Calculated properties

When Ge2ZrF8 (#12) is calculated with rev-vdW-DF2, the unit cell volume is 346.1 Å³, the number of formula units Z is 2 and the volume per atom is 15.73 Å³.
When WTiSi2C4 (#156) is calculated with DFT (r2SCAN), the unit cell volume (Z = 1) is 93.38 Å³.
We ran PET-OMat-S+D3(BJ) (machine-learned potential) on Na2BaSiSe4 (#121) and found that its unit cell volume (16 atoms) is 437.7 Å³ and its volume per atom is 27.36 Å³.
We ran DFT (r2SCAN) on BaSr2CaSe2S2 (#10) and found that its unit cell volume is 237.6 Å³, its number of formula units Z is 1 and its volume per atom is 29.69 Å³.
When KYMg17 (R3m) is calculated with DFT (r2SCAN), the unit cell volume (hexagonal axes) is 1433 Å³ and the number of atoms in the cell is 57.
We ran SevenNet-0 (machine-learned potential) on L21 NbFe2Al and found that its unit cell volume is 207.9 Å³ and its number of formula units Z is 4.
We ran DFT (LDA) on Ti2Au2C (R-3m) and found that its unit cell volume (hexagonal axes) is 209.2 Å³ and its number of atoms in the cell is 15.
When C15 ZrMo2 (Fd-3m) is calculated with MACE-MPA-0 (a learned potential that was trained on PBE), at its own relaxed structure and not DFT's, the unit cell volume (24 atoms) is 439.9 Å³.
We ran DFT (PBE) on Ba3FeHg10 (#25) and found that its unit cell volume is 822.9 Å³ and its number of formula units Z is 2.
When PdPtBe2 (#4) is calculated with DFT (r2SCAN), the unit cell volume (8 atoms) is 93.20 Å³.
We ran PET-OMAD-S (machine-learned potential) on TiNb2CN2 (#44) and found that its unit cell volume (Z = 2) is 124.0 Å³ and its volume per atom is 10.33 Å³.
When GaSbO4 (#88) is calculated with DFT (r2SCAN), the unit cell volume (24 atoms) is 249.4 Å³.
We ran MACE-MPA-0 (machine-learned potential) on Mg2Zn3S2Te3 (#44) and found that its unit cell volume is 546.2 Å³ and its number of formula units Z is 2.
We ran DFT (PBEsol) on NaTlGeF6 (#216) and found that its unit cell volume (Z = 4) is 569.5 Å³ and its volume per atom is 15.82 Å³.
We ran DFT (r2SCAN) on InAs2Al2P5 (#20) and found that its unit cell volume (Z = 4) is 842.6 Å³.
We ran DFT (r2SCAN) on Cs2GeCl6 (#225) and found that its unit cell volume (Z = 4) is 1106 Å³ and its volume per atom is 30.73 Å³.